Simulation summary

* Cu2Zn4GeSi [P-6m2]: r2SCAN+D3(BJ) cell volume 114.6 Å³, number of formula units Z 1
* Ag2Cu4Ir [Imm2]: SOGGA unit cell volume 184.8 Å³, number of formula units Z 2, volume per atom 13.20 Å³